Calculated properties

[r2SCAN] orthorhombic Zr2TaC3 (space group Pnma): interband contribution to ε2 at 0.5 eV = 28, interband contribution to ε2 at 0.75 eV = 11, interband contribution to ε2 at 1 eV = 6.7, interband contribution to ε2 at 1.25 eV = 5.4, interband contribution to ε2 at 1.5 eV = 5.1, interband contribution to ε2 at 2 eV = 6.3